Computed values

Calculations on the neutral Te self-interstitial (Te_i) in triclinic Re2SeTe3 (space group P-1) (36-atom supercell, referenced to the pure elements) with DFT-PBEsol (remark: doubtful: it includes the strain energy of another functional's geometry) yield a formation energy of 2.69 eV.
With DFT-r2SCAN, we obtain for a neutral W vacancy in Gd2WO6 (space group P212121) (W-rich) a formation energy of 13.94 eV.
With DFT-r2SCAN, we obtain for a neutral Ga vacancy (site 3 of 4) in Ga4Al4P7As (space group P1) (32-atom cell, from the pure elements) a formation energy of 4.83 eV.
Calculations on a neutral vacancy on the Ni sublattice (V_Ni) in beta-GaNi (Ni-rich limit) with DFT-r2SCAN yield a formation energy of 0.22 eV.